Simulation summary

* spinel Ag<sub>2</sub>MoO<sub>4</sub>: r²SCAN B/G ratio 7.52, longitudinal sound velocity 4.00 km s⁻¹, S-wave velocity V<sub>S</sub> 1.35 km s⁻¹, v<sub>m</sub> 1.53 km s⁻¹, Debye temperature θ<sub>D</sub> 188 K, lower limit of lattice thermal conductivity 0.63 W m⁻¹ K⁻¹
* orthorhombic Mn<sub>8</sub>Ge<sub>2</sub>B<sub>3</sub> [Pmmn]: r²SCAN (remark: metallic, and in good metals electrons carry most of the heat) B/G ratio 1.24, longitudinal sound velocity 6.14 km s⁻¹, S-wave velocity V<sub>S</sub> 3.82 km s⁻¹, v<sub>m</sub> 4.21 km s⁻¹, Debye temperature θ<sub>D</sub> 555 K, lower limit of lattice thermal conductivity 1.5 W m⁻¹ K⁻¹